DFT results

## Mg2Zn3S5 (magnesium zinc sulfide) [Imm2, orthorhombic]
r²SCAN results
volume of the unit cell: 415.4 Å³
number of formula units Z: 2

## Sc2AgCu2 [I4/mmm]
HISS results
volume of the unit cell: 172.8 Å³
number of formula units Z: 2

## Ga3InAs3P [Cm, monoclinic]
PET-OMat-S (machine-learned potential) results
volume of the unit cell (16 atoms): 391.7 Å³

## ZrTiSnS6 (zirconium titanium tin sulfide) [R3, rhombohedral]
r2SCAN+D3(BJ) results
volume of the unit cell (hexagonal axes): 587.5 Å³
number of formula units Z: 3